{"formula": "rock salt TaC", "case": "(001) plane strained biaxially by +1%", "xc": "SevenNet-l3i5 (machine-learned potential)", "lowest optical phonon at the zone centre (negative if imaginary) [cm⁻¹]": 465.4}
{"formula": "Li2CaH4", "sg": "Cmmm, no. 65", "xc": "DFT-r2SCAN", "formation energy [eV per atom]": -0.47}
{"formula": "Cs3InI4", "sg": "R3m, no. 160", "case": "spin-restricted", "xc": "r2SCAN+rVV10", "density [g/cm³]": 4.68, "cohesive energy [eV/atom]": 2.79}
{"formula": "AlB3N4", "sg": "P-43m, no. 215", "xc": "DFT-PBEsol", "bulk modulus [GPa]": 316}
{"formula": "RbAuP", "sg": "Cmce, no. 64", "xc": "HSE06 with spin-orbit coupling", "theoretical band gap [eV]": 1.24}
{"formula": "ZrTaC2", "sg": "P4/mmm, no. 123", "case": "superlattice with a 1 + 1 repeat", "xc": "PBEsol+SOC", "volume [Å³ per atom]": 11.7}
{"formula": "Nb2VC2", "sg": "Immm, no. 71", "xc": "DFT-r2SCAN", "formation energy [eV per atom]": -0.56}
{"formula": "LaHgI3Br2", "sg": "Pm, no. 6", "xc": "r2SCAN+rVV10", "theoretical least direct gap [eV]": 2.06}
{"formula": "Si16Sb2As36Te9", "sg": "P-3, no. 147", "case": "spin-restricted", "xc": "r2SCAN+rVV10", "formation energy [eV per atom]": -0.03}
{"formula": "CsLiMgI4", "sg": "I222", "xc": "r2SCAN+rVV10", "density [g/cm³]": 3.69, "energy above competing phases [meV/atom]": 29, "cohesive energy [eV/atom]": 2.85}
{"formula": "PbGeF8", "sg": "P42/m, no. 84", "xc": "DFT-r2SCAN", "density [g/cm³]": 4.33, "energy above competing phases [meV/atom]": 11, "cohesive energy [eV/atom]": 3.66}
{"formula": "CuNbO3", "sg": "R3c, no. 161", "xc": "DFT-r2SCAN", "theoretical band gap [eV]": 0.78, "expt.": "CuNbO3 (phase not stated): band gap 2.0 eV (approximate)"}
{"formula": "rock salt TiC", "case": "+1.6% biaxial strain parallel to (110), zero out-of-plane strain", "xc": "GFN1-xTB (tight binding)", "remark": "without LO-TO splitting", "highest zone-center phonon [cm⁻¹]": 357}
{"formula": "Pd grown at 0.2 ML/s on Pd(100) held at 380 K", "xc": "DFT-PBE", "terrace barrier [eV]": 0.730, "descent barrier [eV]": 0.856}
{"formula": "MgSO4", "sg": "I-4, no. 82", "xc": "DFT (LDA)", "theoretical band gap [eV]": 5.63}
{"formula": "Li2O", "sg": "Fm-3m", "xc": "DFT-PBEsol", "theoretical smallest direct gap [eV]": 5.329}
{"formula": "BiTaO4", "sg": "C2/c", "xc": "DFT-r2SCAN", "electronic permittivity by r2SCAN": 5.74}
{"formula": "Ba2CdAs2", "sg": "Cmc21", "xc": "DFT-HSE06", "theoretical band gap [eV]": 1.02}
{"formula": "BaFe2Se4", "sg": "I4/m, no. 87", "xc": "r2SCAN linear response, mean field", "mean-field Néel temperature by linear response [K]": 1867}
{"formula": "CrB-type YGe", "sg": "Cmcm, no. 63", "xc": "DFT-r2SCAN", "phonon-limited resistivity at 300 K [μΩ cm]": 28.2, "expt.": "resistivity 79 μΩ cm (298 K)"}
{"formula": "YAuO2", "sg": "P63/mmc, no. 194", "case": "lattice parameters set to YAgO2 values", "xc": "DFT-PBEsol", "theoretical smallest direct gap [eV]": 2.607}
{"formula": "ZnF2", "sg": "Pa-3", "case": "temperature: 300", "xc": "Boltzmann equation in r2SCAN", "mean lattice thermal conductivity in r2SCAN at 300 K [W/(m K)]": 4.71}
{"formula": "La2NiPb6", "sg": "I4mm, no. 107", "xc": "the learned potential PET-OMATPES, at its own relaxed structure and not DFT's", "volume, as a learned potential alone relaxes it [Å³ per atom]": 28.29, "formation energy, as a learned potential alone relaxes it [eV per atom]": -0.435, "energy above rivals, as a learned potential alone relaxes it [meV per atom]": 68}
{"formula": "Sn2RuBr6", "sg": "R-3, no. 148", "xc": "vdW-DF-cx", "magnetic moment [μB per atom]": 0.00}